DFT results

Compound; Space group; Functional; Result
La3Si2O8Cl; C2/c, #15; r²SCAN; C46 -0.2 GPa
Ba2Zn4AlGe3; P-4m2; r²SCAN; "C11 99.8 GPa; C12 37.5 GPa; C13 41.5 GPa; C33 96.8 GPa; C44 36.7 GPa; C66 42.6 GPa"
Au2AlSn; P21/m, #11; r²SCAN; "C44 35.9 GPa; C55 12.5 GPa; C66 44.2 GPa; C15 14.6 GPa; C25 7.5 GPa; C35 -4.3 GPa"
Ba2ZnSi2S7; C2/c, #15; r2SCAN+rVV10; C46 -2.8 GPa
MgNi4Ge6; I-42m, #121; r²SCAN; "C11 136 GPa; C12 135 GPa; C13 72.7 GPa; C33 209 GPa; C44 34.8 GPa; C66 14.1 GPa"
YScAg6; C2/m; r²SCAN; "C44 35.7 GPa; C55 27.2 GPa; C66 43.9 GPa; C15 -17.0 GPa; C25 4.6 GPa; C35 14.7 GPa"
LuScO3; P63/mmc; r²SCAN; "C11 281 GPa; C12 148 GPa; C13 113 GPa; C33 244 GPa; C44 88.0 GPa"
MgNi2Sn; P63/mmc, #194; r²SCAN; "C11 205 GPa; C12 69.9 GPa; C13 71.8 GPa; C33 282 GPa; C44 45.6 GPa"
Ni4GaGe3; Cm, #8; r²SCAN; C46 -9.0 GPa
SmCoC2; Amm2, #38; r²SCAN; "C44 140 GPa; C55 86.6 GPa; C66 85.3 GPa"
Zr4PdZn3; P4/mmm, #123; r²SCAN; "C11 148 GPa; C12 107 GPa; C13 106 GPa; C33 150 GPa; C44 57.5 GPa; C66 63.2 GPa"
Rh4ZnAl3; Pmmm, #47; r²SCAN; "C11 358 GPa; C12 139 GPa; C13 139 GPa; C22 368 GPa; C23 124 GPa; C33 367 GPa"
Ca4FeNi2C5; C2/m, #12; r²SCAN; "C11 138 GPa; C12 28.0 GPa; C13 92.4 GPa; C22 176 GPa; C23 37.2 GPa; C33 114 GPa"
Ca2Al2O5; Fmmm, #69; r²SCAN; "C44 103 GPa; C55 106 GPa; C66 70.3 GPa"
MgMnAu2O6; C2/c; r2SCAN+U; C46 -13.2 GPa
cubic perovskite BaGeO3; -; r²SCAN; "C11 276 GPa; C12 117 GPa; C44 164 GPa"